Simulation summary

| formula | symmetry | theory | site moments without the 4f moments of Ho (Ce) [μB] |
|---|---|---|---|
| Ho$_3$CeS$_6$ | P2$_1$/m | DFT-r2SCAN | 0.99 |